Computed values

Cs3PaU2Se6 [C2/m] by r2SCAN+rVV10 => absolute local spin moment on Pa including SOC 1.11 Bohr magnetons, absolute local spin moment on U including SOC 2.52 Bohr magnetons
Pd2Ni2La3Ge4 [Immm] by r²SCAN => formation enthalpy -0.88 eV per atom
Zr2S [P-3m1], (11-20) surface, 14.1 Å film by HSE => calculated electronic band gap 0.00 eV
KAcSeS [R3m] by r2SCAN+rVV10 => average electron effective mass 0.58 m0